Simulation summary

We ran r²SCAN on the fluorine-magnesium pair (F_O–Mg_Al) in alpha-aluminium oxide (space group R-3c) and found that its E_rel (lowest found at r = 3.22 Å, q = 0, zero at the nearest pair) is 0.37 eV, its E_rel (lowest found at r = 3.43 Å, q = 0, zero at the nearest pair) is 0.40 eV, its E_rel (lowest found at r = 3.56 Å, q = 0, zero at the nearest pair) is 0.41 eV, its E_rel (lowest found at r = 3.86 Å, q = 0, zero at the nearest pair) is 0.33 eV, its E_rel (lowest found at r = 4.16 Å, q = 0, zero at the nearest pair) is 0.27 eV and its E_rel (lowest found at r = 4.33 Å, q = 0, zero at the nearest pair) is 0.37 eV.